Calculated properties

| formula | space group | method | result |
|---|---|---|---|
| cubic K₂PoTeO₆ | Fm-3m, cubic | r2SCAN | unit cell volume (Z = 4) 565.6 Å³ |
| Ga5InP5As | P1 | PBEsol | unit cell volume 257.9 Å³; number of formula units Z 1 |
| CuHgCl4 | P21/c | r2SCAN+rVV10 | unit cell volume 263.0 Å³; number of formula units Z 2 |
| Pt3PdSi4 | P21/m | PBEsol | unit cell volume 237.0 Å³; number of formula units Z 2 |
| 4H-SnS₂ | - | PBE+D3(BJ) | unit cell volume (Z = 2) 135.5 Å³ |
| Ir2P | Fm-3m | PBEsol | unit cell volume 170.1 Å³; number of atoms in the cell 12 |
| cubic AlAg₂Y | Fm-3m, cubic | r2SCAN+SOC | unit cell volume (16 atoms) 314.1 Å³ |
| rhombohedral Ca₂SeTe | R3m, rhombohedral | r2SCAN | unit cell volume (hexagonal axes) 474.2 Å³; number of formula units Z 3 |
| In2TaNb2S6 | R32 | r2SCAN+rVV10 | unit cell volume (hexagonal axes, Z = 3) 711.8 Å³ |
| hexagonal MgLi₂Si | P6₃mc, hexagonal | LDA | unit cell volume (Z = 2) 129.8 Å³ |
| monoclinic Nb₃TaGa₄O₁₆ | C2, monoclinic | PET-OMat-S+D3(BJ) (machine-learned potential) | unit cell volume 523.2 Å³; number of atoms in the cell 48 |
| orthorhombic Ba₂LiNaB₁₂Se₂ | C222₁, orthorhombic | r2SCAN | unit cell volume 1002 Å³; number of formula units Z 4 |
| monoclinic C₂₄H₁₄N₂O₂Te₂ | P2₁/c, monoclinic | LDA | unit cell volume 886.3 Å³; number of formula units Z 2 |
| CaAuZn3 | I4mm | r2SCAN+SOC | unit cell volume 191.5 Å³; number of atoms in the cell 10 |
| monoclinic Ga₂Ni₃Ge | C2/m, monoclinic | r2SCAN | unit cell volume 633.1 Å³; number of formula units Z 8 |
| C2H6Cd | P21/c | r2SCAN+D3(BJ)-ATM | unit cell volume 364.8 Å³; number of atoms in the cell 36; volume per atom 10.13 Å³ |
| trigonal Zn₃Si₂GeP₆ | P31m, trigonal | PBEsol | unit cell volume 230.5 Å³; number of formula units Z 1 |
| hexagonal SnSe₂ | P6₂22, hexagonal | PBE | unit cell volume 389.0 Å³; number of formula units Z 3; volume per atom 43.22 Å³ |
| orthorhombic CuY₄Te₃ | Cmmm, orthorhombic | r2SCAN | unit cell volume (Z = 2) 451.2 Å³; volume per atom 28.20 Å³ |
| orthorhombic NbTaO₅ | Pmn2₁, orthorhombic | PBEsol | unit cell volume 193.7 Å³; number of formula units Z 2 |
| trigonal ZnCdSeTe | P3m1, trigonal | PET-OMAD-S+D3(BJ) (machine-learned potential) | unit cell volume 108.3 Å³; number of formula units Z 1 |
| tetragonal TlBaLiSb₂ | I-4m2, tetragonal | r2SCAN | unit cell volume (Z = 2) 311.3 Å³ |
| YSi2 | Fm-3m | PBEsol | unit cell volume 276.0 Å³; number of atoms in the cell 12; volume per atom 23.00 Å³ |
| orthorhombic WCsO₃F | Cmc2₁, orthorhombic | r2SCAN | unit cell volume 402.0 Å³; number of atoms in the cell 24; volume per atom 16.75 Å³ |
| cubic AlTaOs₂ | Fm-3m, cubic | r2SCAN | unit cell volume (Z = 4) 237.0 Å³ |
| orthorhombic FeSe₂ | - | PBEsol, at 300 K with vibrations, on the crystal relaxed again in that | unit cell volume 96.18 Å³; number of atoms in the cell 6 |
| rhombohedral Hg₉O | R-3m, rhombohedral | r2SCAN+rVV10 | unit cell volume (hexagonal axes, 30 atoms) 693.9 Å³ |
| monoclinic AgRb₂As₃Se₆ | P2₁/c, monoclinic | r2SCAN+rVV10 | unit cell volume 1398 Å³; number of atoms in the cell 48 |
| ThAsSe | P4/nmm | r2SCAN+rVV10 | unit cell volume (Z = 2) 144.7 Å³; volume per atom 24.11 Å³ |
| orthorhombic Zr₂TaC | Cmmm, orthorhombic | PBEsol | unit cell volume (8 atoms) 137.8 Å³; volume per atom 17.22 Å³ |
| Sr2TiGeO6 | Fm-3m | PBEsol+U | unit cell volume (40 atoms) 455.6 Å³ |
| hexagonal TaKTe₃ | P6₃/mmc, hexagonal | r2SCAN | unit cell volume (10 atoms) 346.2 Å³ |